Calculated properties

Crystal; Symmetry; Method; Result
Cs2PdPoO6; P-3m1, trigonal; r2SCAN; "minimum Pd–O interatomic distance 2.02 Å; minimum Po–O interatomic distance 2.08 Å; minimum Cs–O interatomic distance 3.20 Å"
BHSe; C2/m, monoclinic; r2SCAN+rVV10; "minimum B–H interatomic distance 1.19 Å; minimum B–Se interatomic distance 2.08 Å"
Fe13Ge3; Pm-3m; r2SCAN; "distance between nearest iron atoms 2.46 Å; minimum Fe–Ge interatomic distance 2.52 Å"
CaCoAuP; P4/nmm, tetragonal; r2SCAN; "minimum Co–P interatomic distance 2.21 Å; distance between nearest gold atoms 2.70 Å; minimum Ca–P interatomic distance 3.02 Å"
NaIrIO6; P312; r2SCAN; "minimum I–O interatomic distance 1.93 Å; minimum Ir–O interatomic distance 1.99 Å; minimum Na–O interatomic distance 2.41 Å"
Ba3Bi2; R-3c; r2SCAN+rVV10; minimum Ba–Bi interatomic distance 3.48 Å
TaNbIr2Ge2; Pm, monoclinic; r2SCAN; "minimum Ir–Ge interatomic distance 2.58 Å; minimum Nb–Ir interatomic distance 2.59 Å; minimum Ta–Ir interatomic distance 2.59 Å"
Hg2GeS; R3m; r2SCAN+rVV10; "minimum Ge–S interatomic distance 2.40 Å; distance between nearest mercury atoms 3.38 Å"
TaV4W3; Pmmm, orthorhombic; r2SCAN; "minimum V–W interatomic distance 2.61 Å; minimum Ta–V interatomic distance 2.68 Å"
Hf6CoPt2; Amm2; r2SCAN; "minimum Hf–Co interatomic distance 2.50 Å; minimum Hf–Pt interatomic distance 2.74 Å"
RbK2LiI4; Cmcm; r2SCAN+rVV10; "minimum Li–I interatomic distance 2.73 Å; minimum K–I interatomic distance 3.38 Å; minimum Rb–I interatomic distance 3.74 Å"
TlTbCdCl6; P-31c, trigonal; r2SCAN+rVV10; "minimum Cd–Cl interatomic distance 2.63 Å; minimum Tb–Cl interatomic distance 2.65 Å; minimum Tl–Cl interatomic distance 3.16 Å"
RaPa(PO4)2; C2/c, monoclinic; r2SCAN; "minimum P–O interatomic distance 1.53 Å; minimum Pa–O interatomic distance 2.32 Å; minimum Ra–O interatomic distance 2.86 Å"
CaZr2Pt2; I4/mmm, tetragonal; r2SCAN; "distance between nearest platinum atoms 2.61 Å; minimum Zr–Pt interatomic distance 2.69 Å; minimum Ca–Zr interatomic distance 3.54 Å"
type-I clathrate Na4Si23; -; r2SCAN; "distance between nearest silicon atoms 2.32 Å; minimum Na–Si interatomic distance 3.25 Å"
Sr4Ca3Zn; P4/mmm, tetragonal; r2SCAN; "minimum Sr–Zn interatomic distance 3.39 Å; distance between nearest strontium atoms 3.70 Å; distance between nearest calcium atoms 4.02 Å"
Mg3(TeO3)2Cl2; C2/m, monoclinic; r2SCAN+rVV10; "minimum Te–O interatomic distance 1.85 Å; minimum Mg–O interatomic distance 1.99 Å; minimum Mg–Cl interatomic distance 2.47 Å"
WMnCoIr; Pmmm, orthorhombic; r2SCAN; "minimum Co–Ir interatomic distance 2.63 Å; minimum W–Mn interatomic distance 2.63 Å"
Ca8PdN4; F-43m, cubic; r2SCAN; "minimum Ca–N interatomic distance 2.45 Å; minimum Ca–Pd interatomic distance 2.65 Å"
K2PaPuSe4; P2/m; r2SCAN+rVV10; "minimum Pa–Se interatomic distance 2.90 Å; minimum Pu–Se interatomic distance 2.97 Å; minimum K–Se interatomic distance 3.25 Å"
KMnNpCl6; P-31c, trigonal; r2SCAN+U+rVV10; "minimum Mn–Cl interatomic distance 2.55 Å; minimum Np–Cl interatomic distance 2.75 Å; minimum K–Cl interatomic distance 3.08 Å"
Nb2As; Pmma, orthorhombic; r2SCAN; minimum Nb–As interatomic distance 2.55 Å
DyNiGe2; Immm, orthorhombic; r2SCAN; "minimum Ni–Ge interatomic distance 2.34 Å; minimum Dy–Ge interatomic distance 2.90 Å; minimum Dy–Ni interatomic distance 3.09 Å"
C7H4AgNO5; P2_1/c, monoclinic; r2SCAN+rVV10; "minimum O–H interatomic distance 1.02 Å; minimum C–H interatomic distance 1.08 Å; minimum O–N interatomic distance 1.22 Å; minimum C–O interatomic distance 1.25 Å; distance between nearest carbon atoms 1.38 Å; minimum Ag–O interatomic distance 2.18 Å"